DFT results

DFT-r2SCAN predicts that Mo₄AlSe₈ (space group F4̄3m, no. 216) has a total spin moment per formula unit of 1.00 μB.
DFT-HSE06 gives PuLa₂B₆C₃ (space group R3̄m, no. 166) (remark: not the ground state) a magnetic moment per formula unit of 4.87 μB.
DFT-PBE gives LaF₃ (space group Pnma, no. 62) a magnetic moment of 0.00 μB/formula unit.
DFT-PBE gives Cu₃Pt₂NiIr₃ (space group P31m, no. 157) (remark: another spin order may be lower) a magnetic moment per formula unit of 1.70 μB.
r²SCAN+rVV10 predicts that Y₃NTe₃ (space group P2₁/c, no. 14) has a net moment of 0.00 μB per formula unit.
r²SCAN+rVV10 predicts that RaCO₃ (space group Pmmn, no. 59) has a magnetic moment of 0.00 μB per formula unit.
LDA (VWN) predicts that Sc5Co4Sn (space group P4/mmm) has a magnetic moment of 0.00 μB/formula unit.
DFT-HSE06 predicts that B₅As₄P (space group I4̄m2, no. 119) has a total magnetic moment of 0.00 μB/formula unit.
r²SCAN+U gives spinel NbCoLiO₄ a net moment per formula unit of 0.00 μB.
DFT-PBEsol predicts that FeGaO₃ (space group Pm3̄m, no. 221) (remark: another spin order may be lower) has a magnetic moment per formula unit of 2.57 μB.
r²SCAN+rVV10 predicts that TiHfBa₂Se₆ (space group Cm, no. 8) has a magnetic moment of 0.00 μB per formula unit.
r²SCAN+rVV10 predicts that Fe₄Cs₇S₈ (space group Cc, no. 9) has a total spin moment of 7.00 μB per formula unit.
r²SCAN+rVV10 gives CaSb₄Te₇ (space group P3̄m1, no. 164) a magnetic moment of 0.00 μB per formula unit.
DFT-r2SCAN predicts that NdScSi (space group I4/mmm) has a magnetic moment per formula unit of 4.14 μB.
DFT-r2SCAN predicts that VNaS₂ (space group R3m, no. 160) (remark: other calculations of this phase find no net moment) has a total spin moment of 2.0 μB/formula unit.
r²SCAN+SOC predicts that ZnNiPt₂ (space group I4/mmm, no. 139) has a total magnetic moment per formula unit of 1.33 μB.
DFT-r2SCAN predicts that PbCuSc (space group F4̄3m, no. 216) has a magnetic moment of 0.00 μB/formula unit.
DFT-r2SCAN gives LaGeSi (space group P63/mmc) a magnetic moment per formula unit of 0.00 μB.
DFT-PBE gives Mn₂LaGe₂ (space group I4/mmm, no. 139) (remark: other calculations of this phase find no net moment) a magnetic moment per formula unit of 4.10 μB.
DFT-r2SCAN gives gamma′-AlNi₃ a total magnetic moment of 0.90 μB/formula unit.
DFT-HSE06 predicts that MnPtFe4 (space group Cmmm) (remark: another spin order may be lower) has a total spin moment of 16.70 μB/formula unit.
DFT-r2SCAN predicts that Cr2V4N7 (space group P-6m2) has a total magnetic moment per formula unit of 0.00 μB.
DFT-r2SCAN gives HgMgSi₂P₄ (space group I4̄, no. 82) a total spin moment of 0.00 μB/formula unit.
DFT-r2SCAN gives AlGa₂Hf (space group I4/mmm, no. 139) a magnetic moment per formula unit of 0.00 μB.